Computed values

Within HSE06, substitutional P on the Si site at the ScSi(010)/Si(001) interface (impurity sheet density 1.69×10¹⁴ cm⁻²) (remark: a lone dopant may differ; an idealized interface; the same calculation in r2SCAN failed its lab check) is found to have an energy of the substitutional solute deep inside the Si region, relative to the primary interface site of 1.69 eV, a relative energy (Si site in the 3rd Si atomic layer vs. main interface site) of 1.66 eV, a site energy w.r.t. the main interface site (substitutional, 1st Si atomic layer) of 0.00 eV and an energy at the Si site in bulk ScSi relative to the main interface site of 0.44 eV. Within HSE06, an platinum atom replacing gold at the interface between Au(001) and the InP(001) substrate (impurity sheet density 1.43×10¹⁴ cm⁻²) (remark: an idealized interface; the same calculation in r2SCAN failed its lab check on Si and Ge) is found to have a site energy w.r.t. the main interface site (substitutional, 1st Au atomic layer) of 0.00 eV and an energy of the substitutional solute deep inside the Au region, relative to the primary interface site of 0.31 eV. Mg in place of Ge or Si at the interface of Ge on Si(001) (1.69×10¹⁴ per cm²) was studied in r2SCAN, where its energy of the substitutional solute deep inside the Si region, relative to the primary interface site equals 0.97 eV, its energy for Si-site substitution in the sixth atomic plane of Si with respect to the main interfacial site equals 0.96 eV, its relative energy (Si site in the 3rd Si atomic layer vs. main interface site) equals 0.89 eV, its energy change on moving the impurity from the main interface site to a substitutional site in the second atomic layer of Si equals 0.88 eV, its site energy w.r.t. the main interface site (substitutional, 1st Si atomic layer) equals 0.49 eV and its site energy w.r.t. the main interface site (substitutional, 1st Ge atomic layer) equals 0.42 eV. Within r2SCAN, Bi in place of Si at the interface of PtSi(110) on Si(111) (1.3×10¹⁴ per cm²) (remark: an idealized interface; this method failed its lab check) is found to have an energy of the substitutional solute deep inside the Si region, relative to the primary interface site of 1.46 eV, an energy for Si-site substitution in the sixth atomic plane of Si with respect to the main interfacial site of 1.36 eV, a relative energy (Si site in the 3rd Si atomic layer vs. main interface site) of 1.08 eV, a site energy w.r.t. the main interface site (substitutional, 1st Si atomic layer) of 0.65 eV, an energy on the Si site in the first atomic layer of PtSi relative to the main interface site of 0.00 eV and an energy at the Si site in bulk PtSi relative to the main interface site of 2.07 eV. La replacing Ge or Si at the interface of SiO₂ grown on Si₀.₅Ge₀.₅(001) (impurity sheet density 1.62×10¹⁴ cm⁻²) was studied in HSE06 (remark: energies inside the insulator are largely the cost of charging the slab; a lone dopant may differ; an idealized interface; this method failed its lab check), where its energy at the Si site in bulk Si₀.₅Ge₀.₅ relative to the main interface site equals 2.61 eV and its energy on the Si site in the first atomic layer of Si₀.₅Ge₀.₅ relative to the main interface site equals 0.00 eV. type-A CoSi₂ contact on Si(111), CoSi₂(111)∥Si(111), with N dopant atoms on interfacial Si sites (impurity sheet density 1.95×10¹⁴ cm⁻²) was studied in r2SCAN (remark: another sort of site lies lower; the contact is strongly strained; an idealized interface; this method failed its lab check), where its interstitial energy in the silicon interior with respect to the main interface site equals 0.80 eV, its energy of the substitutional solute deep inside the Si region, relative to the primary interface site equals 1.03 eV, its energy for Si-site substitution in the sixth atomic plane of Si with respect to the main interfacial site equals 0.96 eV, its relative energy (Si site in the 3rd Si atomic layer vs. main interface site) equals 0.86 eV, its energy change on moving the impurity from the main interface site to a substitutional site in the second atomic layer of Si equals 0.00 eV and its site energy w.r.t. the main interface site (substitutional, 1st Si atomic layer) equals 0.61 eV. In in place of Ge at the interface of NiGe(101) on Ge(111) (1.79×10¹⁴ per cm²) was studied in HSE06 (remark: an idealized interface; the same calculation in r2SCAN failed its lab check), where its energy of the substitutional solute deep inside the Ge region, relative to the primary interface site equals 1.30 eV, its relative energy (Ge site in the 3rd Ge atomic layer vs. main interface site) equals 0.98 eV, its energy on the Ge site in the first atomic layer of NiGe relative to the main interface site equals 0.00 eV and its energy at the Ge site in bulk NiGe relative to the main interface site equals 0.65 eV. Within r2SCAN, boron occupying the germanium site at the interface of GeO₂ grown on (111)-oriented germanium (impurity sheet density 1.79×10¹⁴ cm⁻²) (remark: energies inside the insulator are largely the cost of charging the slab; an idealized interface; this method failed its lab check) is found to have an energy of the substitutional solute deep inside the Ge region, relative to the primary interface site of 1.86 eV, an energy for Ge-site substitution in the sixth atomic plane of Ge with respect to the main interfacial site of 1.80 eV, a relative energy (Ge site in the 3rd Ge atomic layer vs. main interface site) of 1.68 eV, a site energy w.r.t. the main interface site (substitutional, 1st Ge atomic layer) of 1.12 eV, a ΔE(X_Ge, interface) vs. main interface site of 0.00 eV and an energy at the Ge site in bulk GeO₂ relative to the main interface site of 0.97 eV. substitutional Sb on Ge or Si sites at the Si₀.₇₅Ge₀.₂₅/Si(110) interface (impurity sheet density 1.19×10¹⁴ cm⁻²) was studied in r2SCAN (remark: the alloy is an ordered stand-in), where its energy of the substitutional solute deep inside the Si region, relative to the primary interface site equals 0.01 eV, its substitutional impurity energy in the fifth atomic plane of silicon, referenced to the principal interfacial site equals 0.01 eV, its relative energy (Si site in the 3rd Si atomic layer vs. main interface site) equals 0.01 eV, its energy change on moving the impurity from the main interface site to a substitutional site in the second atomic layer of Si equals 0.01 eV, its site energy w.r.t. the main interface site (substitutional, 1st Si atomic layer) equals 0.01 eV and its energy on the Ge site in the first atomic layer of Si₀.₇₅Ge₀.₂₅ relative to the main interface site equals 0.00 eV. Sc_Ni substitutional defect at the interface between NiSi₂(110) and Si(110) (impurity sheet density 1.59×10¹⁴ cm⁻²) was studied in HSE06 (remark: another sort of site lies lower; a lone dopant may differ; an idealized interface; the same calculation in r2SCAN failed its lab check), where its energy on the Ni site in the first atomic layer of NiSi₂ relative to the main interface site equals 0.00 eV, its energy on the Si site in the first atomic layer of NiSi₂ relative to the main interface site equals -1.87 eV and its energy at the Ni site in bulk NiSi₂ relative to the main interface site equals 1.29 eV. Within HSE06, Ir_Ni at the NiSi(010)/Si(001) interface (impurity sheet density 1.69×10¹⁴ cm⁻²) (remark: an idealized interface; the same calculation in r2SCAN failed its lab check) is found to have a site energy when replacing nickel in the second atomic layer of NiSi, with the main interface site taken as zero of 0.00 eV and an energy at the Ni site in bulk NiSi relative to the main interface site of 0.45 eV.